## LaRhH6 (space group R-3m)
DFT (r2SCAN) results
conventional cell volume (hexagonal axes): 229.9 Å³
number of formula units Z: 3

## chalcopyrite lithium indium selenide (space group I-42d)
PET-OMat-S (machine-learned potential) results
unit-cell volume: 433.1 Å³
number of formula units Z: 4

## Ni5Te3 (space group Pmmn)
DFT (r2SCAN) results
cell volume V (16 atoms): 261.3 Å³

## Sc3MgHf (space group P21/m)
DFT (r2SCAN) results
conventional cell volume (Z = 2): 236.9 Å³

## Pd5Pt2Au2 (space group P-1)
DFT (r2SCAN) results
conventional cell volume: 140.1 Å³
number of formula units Z: 1

## SrGa2O4 (space group P21)
hybrid DFT (HSE06) results
cell volume V: 410.2 Å³
number of formula units Z: 4

## HfPdNiCu (space group Pmmm)
DFT (r2SCAN) results
unit-cell volume (Z = 1): 57.10 Å³

## LuSi (space group Cmcm)
rev-vdW-DF2 results
unit cell volume (8 atoms): 158.1 Å³
volume per atom: 19.76 Å³

## Zr2GeO6 (space group P2_1/c)
DFT (r2SCAN) results
unit cell volume (Z = 8): 777.6 Å³

## Ta2NiS5 (tantalum nickel sulfide) (space group Cmcm)
rev-vdW-DF2 results
volume of the conventional unit cell (Z = 4): 624.0 Å³

## Sr2Au (space group Fm-3m)
DFT (PBEsol) results
unit-cell volume: 428.4 Å³
number of atoms in the cell: 12

## MnPbAl2 (space group I4/mmm)
HISS results
unit cell volume: 161.2 Å³
number of formula units Z: 2

## WSTe (space group P-3m1)
rev-vdW-DF2 results
cell volume V (Z = 2): 128.8 Å³
volume per atom: 21.46 Å³

## La2Ni3AuAs4 (space group P-4m2)
DFT (r2SCAN) results
conventional cell volume (Z = 1): 180.9 Å³
volume per atom: 18.09 Å³

## BeScAlSe4 (space group I-4)
PET-OMAD-S (machine-learned potential) results
unit cell volume: 335.3 Å³
number of formula units Z: 2

## ScZn2In (space group Cmcm)
DFT (r2SCAN) results
volume of the unit cell (Z = 4): 290.7 Å³
volume per atom: 18.17 Å³

## Pt4Cu3 (space group R-3m)
DFT (r2SCAN) results
cell volume V (hexagonal axes, 21 atoms): 291.3 Å³

## CoSb2O6 (cobalt antimonate) (space group P-31m)
r²SCAN+U results
cell volume V: 104.7 Å³
number of atoms in the cell: 9

## ordered Cs0.5K0.5S (space group Imm2)
DFT (LDA) results
cell volume V (8 atoms): 278.5 Å³

## Ag5PO4F2 (space group Amm2)
SOGGA results
cell volume V: 320.2 Å³
number of formula units Z: 2

## Zn3H2Br4 (space group Fdd2)
hybrid DFT (HSE06) results
cell volume (Z = 8): 1932 Å³

## MnCu3 (space group Pm-3m)
SCAN+rVV10 results
remark: not the ground state
unit cell volume (4 atoms): 48.79 Å³
volume per atom: 12.20 Å³

## SrCu4As2 (space group R-3m)
DFT (PBEsol) results
cell volume (hexagonal axes): 343.8 Å³
number of atoms in the cell: 21

## ZrWO4 (space group C2/m)
r²SCAN+U results
unit cell volume (12 atoms): 147.8 Å³

## Ba2SrS3 (space group Immm)
DFT (PBEsol) results
cell volume (12 atoms): 360.4 Å³

## PtAg3CuAl3 (space group P4mm)
PET-OMat-S (machine-learned potential) results
unit-cell volume: 126.4 Å³
number of atoms in the cell: 8

## Ga3Al2N2P3 (space group R3m)
hybrid DFT (HSE06) results
unit cell volume (hexagonal axes, 30 atoms): 497.0 Å³
volume per atom: 16.57 Å³

## Zr2Ir3Ni3 (space group Pmmm)
DFT (PBEsol) results
conventional cell volume: 112.6 Å³
number of atoms in the cell: 8

## VRuAs (space group F-43m)
WC results
conventional cell volume: 188.7 Å³
number of formula units Z: 4

## Cs2SeF2Br3Cl (space group Fmm2)
rMS-RPBEl results
volume of the conventional unit cell: 1413 Å³
number of atoms in the cell: 36

## CrS (space group P63/mmc)
DFT (r2SCAN) results
remark: not the ground state; doubtful
unit-cell volume (Z = 2): 66.66 Å³

## ZrSSe (space group P3m1)
PBE+D3(BJ) results
unit-cell volume (3 atoms): 69.25 Å³